crystal; method; remark; result
Nb₂Se(001) [C2/m] grown on Al₂TiO₅(011) [Cmcm]; r²SCAN+rVV10; this method failed a lab check: work of separation; ideal work of separation 0.76 J/m^2
RbTbS₂(0001) [R3̄m] grown on MgI₂(0001) [P3̄m1]; r²SCAN+rVV10; -; "ideal work of separation 0.150 J/m^2; minimum interfacial distance 3.86 Å; interfacial dipole shift -0.469 eV"
Cu₂O(111) [Pn3̄m] grown on MoSe₂(0001) [P6₃/mmc]; r²SCAN+rVV10; -; "ideal work of separation 0.54 J/m^2; minimum interfacial distance 2.60 Å; interfacial dipole shift 0.55 eV"
Fm-3m NiSi2(111) on Cmcm YSi(010); r²SCAN+rVV10; -; "ideal work of separation 2.11 J/m^2; minimum interfacial distance 2.71 Å; contact potential difference 2.17 eV"
BaSnO₃(110) [Pm3̄m] grown on KNbO₃(010) [Amm2], lattice match 2; r²SCAN+rVV10; -; "ideal work of separation 2.97 J/m^2; minimum interfacial distance 2.02 Å; interfacial dipole shift 0.156 eV"
Ta₂Se(001) [P4/nmm] grown on SrBi₂Ta₂O₉(100) [Cmc2₁]; r²SCAN+rVV10; this method failed a lab check: work of separation; ideal work of separation 0.35 J/m^2
CaAl₄O₇(100) [C2/c] grown on GaAs(100) [F4̄3m]; r²SCAN+rVV10; -; "ideal work of separation 0.715 J/m^2; minimum interfacial distance 1.85 Å; interfacial dipole shift -1.21 eV"
Ti₅Si₃(0001) [P6₃/mcm] grown on Al(111) [Fm3̄m]; r²SCAN+rVV10; -; "ideal work of separation 2.96 J/m^2; minimum interfacial distance 2.52 Å; contact potential difference -0.874 eV"
Fm-3m ZrN(100) on P4/mmm FeNi(001); r²SCAN+rVV10; -; "ideal work of separation 3.09 J/m^2; minimum interfacial distance 2.15 Å; contact potential difference -2.44 eV"
Au(001) on ZrSiO4(101) (zircon structure); r²SCAN+rVV10; this method failed a lab check: a work of adhesion's change between two substrates; "ideal work of separation 0.92 J/m^2; adhesion work (no more than twice the surface energy of the metal) 0.92 J/m^2; Young–Dupré contact angle 110 °"
TiN(100) [Fm3̄m] grown on ZrN(100) [Fm3̄m]; r²SCAN+rVV10; -; "ideal work of separation 1.24 J/m^2; minimum interfacial distance 2.17 Å; contact potential difference 0.654 eV"
CdSe(0001)A [P6₃mc] grown on Ga₄GeO₈(201̄) [C2/m]; r²SCAN+rVV10; -; "ideal work of separation 0.84 J/m^2; minimum interfacial distance 2.28 Å; interfacial dipole shift -1.28 eV"
NbGe₂(101̄0) [P6₂22] grown on BaTiO₃(010) [Amm2]; r²SCAN+rVV10; this method failed a lab check: work of separation; ideal work of separation 1.68 J/m^2
Th₃Sb₄(110) [I4̄3d] grown on SnO₂(100) [P4₂/mnm]; r²SCAN+rVV10; -; "ideal work of separation 2.59 J/m^2; minimum interfacial distance 2.09 Å; interfacial dipole shift -1.48 eV"
Nb₃B₂(100) [P4/mbm] grown on Ta(110) [Im3̄m]; r²SCAN+rVV10; -; "ideal work of separation 5.03 J/m^2; minimum interfacial distance 2.28 Å; contact potential difference -0.43 eV"
AlInP₂(100) [P4̄m2] [zincblende (110)] grown on BaTiO₃(010) [Amm2]; r²SCAN+rVV10; -; "ideal work of separation 1.66 J/m^2; minimum interfacial distance 1.83 Å; interfacial dipole shift 2.29 eV"